Calculated properties

At the DFT (r2SCAN) level, the lanthanum iron silicide La2FeSi2 (C2/m) shows an elastic constant (C44) of 46.3 GPa, an elastic constant (C55) of 31.3 GPa, an elastic constant (C66) of 41.1 GPa, an elastic constant (C15) of -7.4 GPa, an elastic constant (C25) of 5.3 GPa and an elastic constant (C35) of -0.8 GPa. According to DFT (r2SCAN), the calcium bismuth vanadium oxide Ca2BiVO6 (Cmc21) has an elastic constant (C11) of 139 GPa, an elastic constant (C12) of 26.4 GPa, an elastic constant (C13) of 52.9 GPa, an elastic constant (C22) of 85.1 GPa, an elastic constant (C23) of 47.9 GPa and an elastic constant (C33) of 189 GPa. At the DFT (r2SCAN) level, the La-Y-Ga compound LaYGa4 (P6/mmm) shows an elastic constant (C11) of 180 GPa, an elastic constant (C12) of 47.9 GPa, an elastic constant (C13) of 33.4 GPa, an elastic constant (C33) of 123 GPa and an elastic constant (C44) of 57.8 GPa. According to DFT (r2SCAN), ordered Zr0.5Ti1.5C (P-3m1) has an elastic constant (C11) of 330 GPa, an elastic constant (C12) of 61.7 GPa, an elastic constant (C13) of 46.8 GPa, an elastic constant (C33) of 242 GPa, an elastic constant (C44) of 15.3 GPa and an elastic constant (C14) of 27.4 GPa. According to r2SCAN+rVV10, NH4Al(CO3)(OH)2 (Pnma) has an elastic constant (C11) of 177 GPa, an elastic constant (C12) of 20.2 GPa, an elastic constant (C13) of 34.1 GPa, an elastic constant (C22) of 47.7 GPa, an elastic constant (C23) of 43.6 GPa and an elastic constant (C33) of 97.2 GPa. At the DFT (r2SCAN) level, thallous perchlorate (Pnma) shows an elastic constant (C11) of 28.6 GPa, an elastic constant (C12) of 22.8 GPa, an elastic constant (C13) of 12.1 GPa, an elastic constant (C22) of 29.5 GPa, an elastic constant (C23) of 13.1 GPa and an elastic constant (C33) of 34.5 GPa. At the r2SCAN+rVV10 and r2SCAN level, AuPS2 (Pm) shows an elastic constant (C11) of 131 GPa, an elastic constant (C12) of 4.2 GPa, an elastic constant (C13) of 13.3 GPa, an elastic constant (C22) of 144 GPa, an elastic constant (C23) of 9.5 GPa and an elastic constant (C33) of 26.9 GPa. At the r2SCAN+rVV10 level, C8H24F6N7NiP (P-1) shows an elastic constant (C24) of 2.8 GPa, an elastic constant (C25) of -1.4 GPa, an elastic constant (C26) of 2.5 GPa, an elastic constant (C34) of -0.3 GPa, an elastic constant (C35) of 0.0 GPa and an elastic constant (C36) of -2.5 GPa.